Computed values

Formula & Symmetry & Method & Result \\
\hline
Y7Zn2H10 & I4/mmm & PBEsol & magnetic moment 0.00 μB per atom \\
La2O3(110) [Ia-3]/Ge(110) [Fd-3m] & - & r²SCAN+rVV10 with HSE06 band edges & VBM of La2O3 relative to Ge -3.05 eV; CBM of La2O3 relative to Ge 1.19 eV \\